| formula | space group | system | method | work function φ [eV] |
|---|---|---|---|---|
| (100)-oriented Ni<sub>8</sub>Ru surface | I4/mmm, No. 139 | - | r2SCAN meta-GGA | 4.45 |
| (0001)-oriented Cr<sub>5</sub>Si<sub>3</sub>B surface | P6<sub>3</sub>/mcm, No. 193 | outermost layer Cr<sub>2</sub>B, subsurface Cr<sub>3</sub>Si<sub>3</sub> | r2SCAN meta-GGA | 3.48 |
| (10-14)-oriented Ga<sub>3</sub>Te surface | R-3m, No. 166 | - | r2SCAN+rVV10 | 4.34 |
| (111)-oriented ThMgAu<sub>2</sub> surface | Fm-3m, No. 225 | - | r2SCAN meta-GGA | 3.68 |
| (001)-oriented GaO surface | P4<sub>1</sub>2<sub>1</sub>2, No. 92 | 11.2 Å film | GGA-PBEsol | 5.32 |
| (11-20)-oriented TlSb surface | P6<sub>3</sub>mc, No. 186 | - | r2SCAN meta-GGA | 4.50 |
| (0001)-oriented Sc<sub>3</sub>RhGa<sub>3</sub>Ge<sub>2</sub> surface | P-62m, No. 189 | outermost layer Sc<sub>3</sub>Rh, subsurface Ga<sub>3</sub>Ge<sub>2</sub> | r2SCAN meta-GGA | 3.96 |
| (001)-oriented Ti<sub>4</sub>GaS<sub>8</sub> surface | F-43m, No. 216 | 9.8 Å film | DFT-LDA | 5.15 |